{"formula": "α-sodium azide", "xc": "r2SCAN meta-GGA", "energy relative to the R-3m phase [meV/atom]": -1.73}
{"formula": "thallium indium disulfide (TlInS2)", "sg": "I4/mcm", "xc": "r2SCAN meta-GGA", "remark": "doubtful: it includes the strain energy of another functional's geometry", "energy relative to the R-3m phase [meV/atom]": 18.48}